Simulation summary

When Cs₂CuPbF₆ [#225] is calculated with LDA+U (remark: other calculations of this phase find no net moment), the magnetic moment is 1.0 μB/formula unit. When KTaMoO6 [Cmm2] is calculated with r2SCAN, the magnetic moment is 0.00 μB/formula unit.